Within r²SCAN, CdIr2Se4 (space group Fd-3m, No. 227) is found to have a volume of the unit cell of 1234 Å³ and a number of atoms in the cell of 56.

NbV3Ni4 (space group I4mm, No. 107) was studied in PET-OMat-S (machine-learned potential), where its unit cell volume equals 203.7 Å³ and its number of atoms in the cell equals 16.

Within r²SCAN, KAg3ZnC6N6 (space group P312, No. 149) (remark: doubtful: it relaxed to a cell whose proportions differ from the given one's by over 8%) is found to have a cell volume V (17 atoms) of 315.2 Å³.

Within r²SCAN, GeSb (space group R-3m, No. 166) is found to have a volume of the unit cell (hexagonal axes, Z = 12) of 649.4 Å³.

Within rev-vdW-DF2, RuBiCl (space group P3m1, No. 156) is found to have a unit cell volume of 69.72 Å³ and a number of formula units Z of 1.

Within r²SCAN, Sr2Au3ZnAl4 (space group P-4m2, No. 115) is found to have a unit-cell volume (10 atoms) of 210.4 Å³.

Mo2NiB2 (space group Immm) was studied in r²SCAN, where its unit cell volume (Z = 2) equals 102.1 Å³ and its volume per atom equals 10.21 Å³.

HfNbCN (space group P4/mmm, No. 123) was studied in LAK, where its unit cell volume (4 atoms) equals 47.21 Å³.

Within r2SCAN+rVV10, MnZn4Cd2 (space group I4/mmm, No. 139) (remark: not the ground state) is found to have a unit cell volume of 240.4 Å³ and a number of atoms in the cell of 14.

Within PBE, CaEuTe2 (space group Pnma, No. 62) is found to have a unit cell volume of 548.5 Å³, a number of formula units Z of 4 and a volume per atom of 34.28 Å³.

Within r²SCAN, fluorite-type SrCl2 (space group Fm-3m) is found to have a unit-cell volume of 342.0 Å³ and a number of formula units Z of 4.

Within PBEsol, TiP (space group R3m, No. 160) is found to have a volume of the conventional unit cell (hexagonal axes, 12 atoms) of 180.5 Å³.

Cs3MgBr5 (space group I4/mcm, No. 140) was studied in LDA, where its unit cell volume (Z = 4) equals 1297 Å³.

Ba2N (space group R-3m, No. 166) was studied in PET-OMat-S (machine-learned potential), where its volume of the conventional unit cell (hexagonal axes, Z = 3) equals 322.5 Å³.

As3N5 (space group C2/c, No. 15) was studied in PET-OMAD-S+D3(BJ) (machine-learned potential), where its cell volume V equals 490.0 Å³ and its number of formula units Z equals 4.

Within SevenNet-0 (machine-learned potential), TaNbAl6 (space group C2/m) is found to have a unit cell volume of 256.6 Å³ and a number of formula units Z of 2.

Nb7Sb (space group I4/mmm, No. 139) was studied in r²SCAN, where its unit cell volume (16 atoms) equals 295.2 Å³.

Within PBEsol, YZnGa (space group P63/mmc, No. 194) is found to have a conventional cell volume (6 atoms) of 117.0 Å³ and a volume per atom of 19.49 Å³.

MgHfN2 (space group I41/amd, No. 141) was studied in r²SCAN, where its unit cell volume (16 atoms) equals 177.0 Å³.

Within optB88-vdW, pyrite-type OsS2 (space group Pa-3, No. 205) is found to have a unit cell volume of 184.2 Å³ and a number of atoms in the cell of 12.

Within optB86b-vdW, In2GeS2 (space group P-3m1, No. 164) is found to have a unit cell volume of 261.0 Å³ and a number of formula units Z of 2.

SrIr3Ga2 (space group P6/mmm) was studied in r²SCAN, where its volume of the conventional unit cell equals 106.2 Å³, its number of formula units Z equals 1 and its volume per atom equals 17.70 Å³.

Within r²SCAN, TiNb2AlB8 (space group P6/mmm, No. 191) is found to have a volume of the conventional unit cell of 106.6 Å³ and a number of atoms in the cell of 12.

YFeN2 (space group P4/mmm, No. 123) was studied in r²SCAN, where its unit cell volume equals 46.68 Å³, its number of formula units Z equals 1 and its volume per atom equals 11.67 Å³.